formula; space group; case; theory; remark; result; experimental value
monoclinic C13H16O; Cc, monoclinic; -; r²SCAN+rVV10; -; C46 -0.6 GPa; -
perovskite calcium stannate (100) deposited on aluminum antimonide (110); -; -; r²SCAN+rVV10; -; "interfacial work of separation 1.51 J/m^2; d_min (film–substrate) 1.74 Å; interface dipole -0.320 eV"; -
rock-salt niobium carbide; -; -; optB88-vdW; -; "G_iso 203 GPa; aggregate Young's modulus 497 GPa; effective isotropic Poisson ratio 0.224; elastic stiffness c11 659 GPa; elastic stiffness c12 121 GPa; elastic stiffness c13 121 GPa"; shear modulus 182 GPa, Young's modulus 580 GPa, Poisson's ratio 0.22 (cubic, 293 K), C11 620 GPa (rock salt, single crystal), C12 200 GPa (rock salt, single crystal)
monoclinic MnIn2Zr2S6; C2/m, monoclinic; -; r²SCAN; -; "vibrational contribution to the free energy at 50 K 29 meV/atom; vibrational contribution to the free energy at 100 K 24 meV/atom; vibrational contribution to the free energy at 200 K 1 meV/atom; vibrational contribution to the free energy at 298 K -32 meV/atom; vibrational contribution to the free energy at 600 K -178 meV/atom; vibrational contribution to the free energy at 1000 K -430 meV/atom"; -
monoclinic Ca2CrRuO6; C2/m, monoclinic; -; r²SCAN+U and HSE06; -; "wavenumber ν̃ of the most intense IR line 567 cm⁻¹; IR intensity of the most intense mode 2873 km/mol; sum of IR intensities 15011 km/mol; highest LO frequency of the IR-active modes 794 cm⁻¹"; -
monoclinic Ta5Mo; C2/m, monoclinic; -; r²SCAN; -; C46 -3.7 GPa; -
orthorhombic Ni14RuIr; Amm2, orthorhombic; -; r²SCAN+SOC; -; spin magnetization μ₀M 0.73 T; -
monoclinic Sr5SnTe6; C2/m, monoclinic; -; r²SCAN+rVV10; -; "rms vibrational amplitude of strontium along a single axis at T = 298 K 0.112 Å; rms vibrational amplitude of tin along a single axis at T = 298 K 0.134 Å; rms vibrational amplitude of tellurium along a single axis at T = 298 K 0.109 Å"; -
wurtzite silicon carbide; -; uniaxially strained by +1.6% along [1-100], zero transverse strain; rMGGAC; -; computed energy band gap 2.96 eV; unstrained SiC (2H, P63mc): band gap 3.3 eV
CuMg2GaSe4; I-42m; -; ensemble Monte Carlo (on r²SCAN's valleys corrected by HSE06); -; "maximum of the electron velocity–field curve 1.57 10⁷ cm/s; electron ⟨v⟩ over the first 50 nm travelled at F = 100 kV/cm 2.52 10⁷ cm/s; electron vd (100 kV/cm) 1.08 10⁷ cm/s"; -
tetragonal Li3Au4Al; I4/mmm, tetragonal; -; r²SCAN; -; "σ_abs/V for a small spherical nanoparticle in water at λ = 400–700 nm 13 μm²/μm³; σ_abs/V for a small spherical nanoparticle in water at λ = 700–1350 nm 2.7 μm²/μm³"; -
tetragonal ordered Mg0.5Cd0.5Te; P-4m2, tetragonal; -; MACE-MPA-0 (machine-learned potential); -; cell volume per atom 35.7 Å3/atom; -
triclinic Ca4TiN4; P-1, triclinic; substitutional La on the Ca site, 2i, frac. coords. 0.26 0.77 0.52, growth conditions minimizing the defect's E_form; r²SCAN with HSE06 band edges; further charges may be stable; defect formation energy ΔHD,q (q = 0, EF = EV) 0.36 eV; -
monoclinic Au7Zn2Ga2; C2/m, monoclinic; -; r²SCAN; -; "electric field gradient (EFG) Vzz at zinc nuclei -7.01 ×10²¹ V/m²; EFG asymmetry parameter η at the Zn site 0.34; magnitude of CQ(Zn) 20.7 MHz; max. NQR freq. (Zn) 6.08 MHz; electric field gradient (EFG) Vzz at gallium nuclei -10.6 ×10²¹ V/m²; EFG asymmetry parameter η at the Ga site 0.02"; -
tetragonal Sc2Ru5InSi2; P4/mbm, tetragonal; -; r²SCAN; -; "Sc-3d N(EF) per eV per Sc atom 0.31; Ru-4d N(EF) per eV per Ru atom 0.93; In-5s N(EF) per eV per In atom 0.014; In-5p N(EF) per eV per In atom 0.19; Si-3p N(EF) per eV per Si atom 0.11"; -
tetragonal In4PbBi3; I4/mcm, tetragonal; -; r²SCAN+rVV10; -; heat of formation 0.02 eV/atom; -
tetragonal ZrCo3Al2; P4/mmm, tetragonal; -; r²SCAN; -; Weiss constant θ -29 K; -
RhCoPtAl; Pmmm; spins parallel; LDA; doubtful; total magnetic moment per atom 0.25 Bohr magnetons per atom; -
AgGa4Sn; C2/m; -; r²SCAN; metallic, and in good metals electrons carry most of the heat; "bulk modulus divided by modulus of rigidity 5.70; longitudinal speed of sound 3.28 km s⁻¹; transverse sound velocity 1.24 km s⁻¹; mean sound velocity vm 1.40 km s⁻¹; ΘD 152 K; theoretical minimum κL 0.42 W/m·K"; -
W2Mo2P5As3; Cm; at 6 GPa; MS1; -; density of states within about 0.4 eV of the Fermi energy 0.188 states/eV per atom; -
monoclinic C7H4AgNO2S2; P21/c, monoclinic; -; r²SCAN+rVV10; -; "modulus of elasticity in shear 6.2 GPa; elastic modulus 16.7 GPa; Poisson's ratio σ 0.34; volumetric mass density 2.53 g/cm3; hydrostatic bulk modulus 17.2 GPa; AU 1.3"; -
Ca0.5Ba0.5ZrO3/BiYO3 interface, pseudomorphic on Ca0.5Ba0.5ZrO3(001); -; -; a dielectric-dependent hybrid+SOC; this method failed a lab check: barrier for electrons; electron barrier from Ca0.5Ba0.5ZrO3 into BiYO3 -0.455 eV; -
monoclinic strontium thiocyanate (Sr(SCN)2); C2/c, monoclinic; S interstitial; r²SCAN with HSE06 band edges; -; "ZPL position for hole capture by a center of charge -1 3.24 eV; Franck-Condon shift dFC for capture of a hole by a center of charge -1 1.60 eV; avg. phonon energy (h⁺ capture at q = -1) 41 meV; S (Huang–Rhys, lower bound) for h⁺ capture at q = -1 39.2; classical NMP hole-capture barrier (initial charge state -1) 0.42 eV; PL peak position for radiative hole capture by the -1 charge state 1.64 eV"; -
Sc3GaCN; P-3m1; -; r²SCAN; -; "worst-axis ρ0λ 445 ×10⁻¹⁶ Ω m²; current spin polarisation P 4 %"; -
tetragonal Rb2BaLaF8; I-4m2, tetragonal; -; r²SCAN; -; "μ0M 0.049 T; degree of spin polarisation at the Fermi energy -100 %"; -
cubic Zn2In; Fd-3m, cubic; -; r²SCAN; -; "unscreened plasma frequency 10.81 eV; RMS Fermi velocity 15.3 ×10⁵ m/s; ρ0λ product 6.65 ×10⁻¹⁶ Ω m²"; -
Pt4GeSi; P4/mmm; neutral Pt-on-Ge antisite, 24-atom cell, from the pure elements; r²SCAN+SOC; -; defect formation energy 2.14 eV; -
cubic TmNi4Au; F-43m, cubic; (100) surface plane, terminated by 2 Ni over Tm; r²SCAN; -; workfunction 4.41 eV; -
tetragonal Fe3Co4Ge; P4/mmm, tetragonal; -; OFR2; -; "maximum magnetic moment on an individual atom 2.93 μB; μ0M 1.93 T; magnitude of the spin polarization at the Fermi level 37 %; energetic preference for ferromagnetism over the lowest-lying alternative ordering 135 meV per magnetic atom"; -
AgIn3Sn; Fmmm; -; r²SCAN; -; "tin 5s occupation number per atom 1.6; centre of gravity of the occupied Sn 5s states with respect to the Fermi energy -6.52 eV; tin 5p occupation number per atom 2.3; centre of gravity of the occupied Sn 5p states with respect to the Fermi energy -3.22 eV"; -
trigonal BaAg2MgV2O8; P-3, trigonal; -; r²SCAN+SOC; -; r²SCAN bandgap including SOC 3.22 eV; -
rock-salt scandium bismuthide; Fm-3m, cubic; -; Eliashberg theory (on r²SCAN's linear response, with PBEsol's spin-orbit correction); -; "γ (r2SCAN, with SOC correction if any) 0.92 mJ/(mol K²); anisotropic Migdal–Eliashberg critical temperature Tc (r²SCAN, SOC-corrected where applicable) 0.0 K; dimensionless e-ph coupling constant 0.11; isotropic Eliashberg Tc 0.0 K; λep⟨(ħω)²⟩ in r²SCAN, including any correction for spin–orbit coupling 38 meV²; r2SCAN logarithmically averaged phonon energy ħω_log, with the spin-orbit coupling correction if any 14.6 meV"; -